## LaMnInTe3 (Cmcm)
r2SCAN results
mean field temperature: 140 K
Curie Weiss temperature: -193 K

## iron(II) hydrazinium sulfate (P-1)
r²SCAN+U+rVV10 results
mean field temperature: 10 K
Curie Weiss temperature: -10 K
magnon bandwidth: 1.3 meV
fastest magnon speed: 1.0 km/s
slowest magnon speed: 0.13 km/s

## SrNbV2O8 (P-3m1)
r2SCAN results
mean field temperature: 334 K
Curie Weiss temperature: 321 K

## CaIn(BO3)2 (R-3)
r2SCAN results
mean field temperature: 161 K
Curie Weiss temperature: 161 K

## Nb5Cr4Mn (P4/mmm)
r2SCAN results
mean field temperature: 598 K
Curie Weiss temperature: 584 K

## Sr2SnRuO6 (Fm-3m)
r2SCAN results
mean field temperature: 44 K
Curie Weiss temperature: -134 K
magnon bandwidth: 35 meV
fastest magnon speed: 20 km/s
slowest magnon speed: 15 km/s

## ZrVBr6 (P-31m)
r²SCAN+U+rVV10 results
mean field temperature: 89 K
Curie Weiss temperature: -89 K
magnon bandwidth: 15 meV
fastest magnon speed: 15 km/s
slowest magnon speed: 1.4 km/s

## SrGdCrO4 (I4mm)
r2SCAN results
mean field temperature: 384 K
Curie Weiss temperature: -78 K
magnon bandwidth: 70 meV
fastest magnon speed: 1.6 km/s

## Sr4NiFe3O12 (Im-3m)
r2SCAN results
mean field temperature: 1030 K
Curie Weiss temperature: 1030 K
magnon bandwidth: 193 meV

## Y3ZrS6 (R-3)
r2SCAN results
mean field temperature: 50 K
magnon bandwidth: 50 meV

## V2Zn (P21/m)
r2SCAN results
mean field temperature: 462 K
magnon bandwidth: 275 meV

## Cs2MnI2Br4 (I4/mmm)
r²SCAN+U+rVV10 results
mean field temperature: 805 K
Curie Weiss temperature: 805 K
magnon bandwidth: 267 meV